Computed values

antiperovskite Sc₃InC (Pm-3m) by revTPSS -> V/N 19 Å^3/atom
MoB2 (P6/mmm), on the lattice of VB2 by DFT-PBEsol (remark: doubtful) -> Voigt–Reuss–Hill shear modulus 250.4 GPa, Young's modulus E in the Hill approximation 645.0 GPa, isotropic Poisson ratio (VRH) 0.288, longitudinal wave velocity of the polycrystalline aggregate 9.953 km/s, vt (polycrystal) 5.429 km/s, θD^el 914.5 K [experiment: unstrained MoB2 (phase not stated): Young's modulus 569 GPa, Debye temperature 534 K (calorimetric, low-temperature heat capacity)]